First-principles data

compound, space group, system, theory, formation energy with Fermi level at valence band top (charge +1) [eV], formation energy with Fermi level at valence band top (charge 0) [eV], formation energy with Fermi level at valence band top (charge -1) [eV]
GaPoBr, P2₁/c, "bromine vacancy defect (Vac_{Br}), at the chemical potential limit most favorable to the defect", r2SCAN+rVV10 with HSE06 band edges, 0.22, 1.32, 2.55